Simulation summary

When Ra3Ni2H12 in P-3m1 is calculated with r²SCAN, the states at the Fermi level is 0.074 per eV per atom.
When HgIr$_{2}$Lu$_{3}$ in P4/mmm, No. 123 is calculated with r²SCAN, the states at the Fermi level is 0.42 per eV per atom.
When Tb5Mg24 in I-43m is calculated with r²SCAN, the states at the Fermi level is 0.61 per eV per atom.
We ran r²SCAN on Ti5IrZn2 in I4/mmm and found that its states at the Fermi level is 0.62 per eV per atom.